First-principles data

Calculations on O on S's site in galena (PbS) [Fm-3m] (in the growth that favours it most) with r²SCAN+rVV10 with HSE06 band edges yield an energy of formation for net charge 0 with the electron chemical potential at the VBM of 0.73 eV.

Calculations on BaSrRhGe [R3m] (-3% biaxial strain in the (0001) plane) with DFT (r2SCAN) yield a mean atomic volume of 33.5 Å3/atom.

With DFT (r2SCAN), we obtain for PtCo2 [Cmcm] a magnetic moment of 1.41 Bohr magnetons per atom.

Calculations on langasite-type Ba3Ga2Ge4O14 with DFT (r2SCAN) yield a Bader partial charge averaged over Ba sites of 1.64 e, a Bader partial charge averaged over Ga sites of 1.89 e, a Bader partial charge averaged over Ge sites of 2.50 e and a Bader partial charge averaged over O sites of -1.34 e.

With DFT (PBEsol), we obtain for Ag2AlBO4 [I-4, no. 82] a calculated bandgap of 0.77 eV.

With rigid-ion Morse (force field), we obtain for rocksalt BaO (-1% biaxial strain in the (001) plane) a lowest zone-centre optic mode frequency (negative when imaginary) of 264.3 cm⁻¹.

With DFT (r2SCAN), we obtain for Mo5NiIr4 [P4/mmm, no. 123] an electron occupation of the 4d subshell per molybdenum atom of 5.2, an EF-referenced center of mass of the occupied Mo 4d partial DOS of -3.01 eV, an electron occupation of the 3d subshell per nickel atom of 8.7, an EF-referenced center of mass of the occupied Ni 3d partial DOS of -2.43 eV, an electron occupation of the 5d subshell per iridium atom of 7.8 and an EF-referenced center of mass of the occupied Ir 5d partial DOS of -3.61 eV.

Calculations on MoSi [P4/nmm, no. 129] (on the lattice of MoAl) with DFT-LDA yield a calculated bandgap of 0.00 eV.

Calculations on Mn3Au5 [P4/mmm, no. 123] with DFT (r2SCAN) yield a calculated bandgap of 0.00 eV.

With DFT (r2SCAN), we obtain for Ba2SmNbO6 [Fm-3m] a bulk modulus of 145 GPa.

With DFT (r2SCAN), we obtain for ZnTe (+6.75% shear strain between [001] and [110]) a static relative permittivity of 10.6. As measured, unstrained ZnTe (F-43m) has a static permittivity of 9.7.

Calculations on Ga3AlBP5 [R3m] with DFT (r2SCAN) yield a hole effective mass mh* harmonically averaged over directions of 0.261 m0.

With r²SCAN+SOC, we obtain for BaIrIn4 [Pmma, no. 51] (remark: The undoped crystal's own electrons and holes change the coefficient by 10 μV/K or more up to 10²⁰ per cm³ at 300 K, up to 10²¹ at 600 K and up to 10²¹ at 900 K, and the second set's often at heavier doping and lower temperature too. Those values hang on the overlap, and on giving electrons and holes the same relaxation time. HSE06 gives these bands no gap) an intrinsic carrier concentration ni at T = 300 K of 3e+21 cm⁻³, an intrinsic carrier concentration ni at T = 600 K of 3e+21 cm⁻³ and an intrinsic carrier concentration ni at T = 900 K of 3e+21 cm⁻³.

With HISS, we obtain for Pd2AgZn [Fm-3m, no. 225] (at 8 GPa) a mean atomic volume of 14.5 Å3/atom.

With DFT (r2SCAN), we obtain for ordered Cs0.75Na0.25Ge [Cmcm, no. 63] a calculated Eg (direct) of 1.52 eV.

Calculations on Li3NbSe2Te2 [Cmm2] with hybrid DFT (HSE06) yield a bulk modulus of 9 GPa.